Computed values

Crystal; Space group; System; Method; Result
chalcopyrite AgGaSe2; I-42d; +3.38% shear strain between [001] and [110]; HSE06; "mean nearest-neighbour distance 2.477 Å; minimum first-shell coordination distance d_min of Se 2.415 Å; longest center-to-vertex distance in the Se coordination polyhedron 2.675 Å"
V4W3Cr; P4/mmm, no. 123; (110) slab, 10.7 Å film; r²SCAN; "mean nearest-neighbour distance 2.546 Å; separation of the film's two opposite outermost atomic planes 8.622 Å; shortest interatomic contact 2.406 Å"
ordered WS1.5Se0.5; Pc, no. 7; atomically thin sheet, 2 layers; HSE06+D3; "mean nearest-neighbour distance 2.410 Å; z_max − z_min of the atomic positions 9.700 Å; avg. interlayer spacing 6.428 Å"
Lu3YO6; P3m1, no. 156; on the lattice of La3YO6; r²SCAN; "mean nearest-neighbour distance 2.356 Å; average Lu-site bond length (first coordination sphere) 2.462 Å"
CoNiW2P4; P-3m1, no. 164; +3% shear strain between [0001] and [1-100]; r²SCAN; "mean nearest-neighbour distance 2.293 Å; minimum first-shell coordination distance d_min of Co 2.234 Å; longest center-to-vertex distance in the Co coordination polyhedron 2.279 Å"
BaAu2Al3; C2/m, no. 12; (110) slab, 4.2 Å film; r²SCAN; "mean nearest-neighbour distance 2.618 Å; separation of the film's two opposite outermost atomic planes 3.466 Å; shortest interatomic contact 2.468 Å"
CsAg2ScP2O8; P-3m1; on the lattice of CsK2ScP2O8; HSE06; "mean nearest-neighbour distance 1.826 Å; Ag-site bond length averaged over the 7 nearest neighbours 2.860 Å"
SnS; Cmc2_1, no. 36; atomically thin sheet, 1 layer; r2SCAN+rVV10; "mean nearest-neighbour distance 2.569 Å; z_max − z_min of the atomic positions 2.961 Å; length of lattice vector a 3.963 Å; lattice parameter b 4.341 Å"
ScNbO4; Cmmm; +1.6% uniaxial strain along [100], other dimensions held; PBEsol; "mean nearest-neighbour distance 2.005 Å; minimum first-shell coordination distance d_min of O 1.970 Å; longest center-to-vertex distance in the O coordination polyhedron 2.140 Å"
LaCu4In2; I4/mmm, no. 139; on the lattice of LaPd4In2; r²SCAN; "mean nearest-neighbour distance 2.666 Å; Cu-site bond length averaged over the 9 nearest neighbours 2.887 Å"
Mg2HgS2Te; Imm2; on the lattice of Cd2HgS2Te; PBEsol; "mean nearest-neighbour distance 2.567 Å; Mg-site bond length averaged over the 4 nearest neighbours 2.595 Å"
Y3Rh2Ag; P4/mmm, no. 123; on the lattice of Sc3Rh2Ag; r²SCAN; "mean nearest-neighbour distance 2.820 Å; average Y-site bond length (first coordination sphere) 2.958 Å"
Zr2MoSi2; P4/mbm, no. 127; +3.6% shear strain between [110] and [001]; r²SCAN; "mean nearest-neighbour distance 2.555 Å; minimum first-shell coordination distance d_min of Si 2.417 Å; longest center-to-vertex distance in the Si coordination polyhedron 2.837 Å"
NiAs-type CrS; -; on the lattice of NbS; r²SCAN; "mean nearest-neighbour distance 2.522 Å; Cr-site bond length averaged over the 6 nearest neighbours 2.522 Å"
AgGaTe2; I-42d; +1% uniaxial strain along [110], other dimensions held; HSE06; "mean nearest-neighbour distance 2.686 Å; minimum first-shell coordination distance d_min of Te 2.647 Å; longest center-to-vertex distance in the Te coordination polyhedron 2.813 Å"
CuNi2AuIn2; Cmmm; on the lattice of PdNi2AuIn2; r²SCAN; "mean nearest-neighbour distance 2.619 Å; Cu-site bond length averaged over the 10 nearest neighbours 2.699 Å"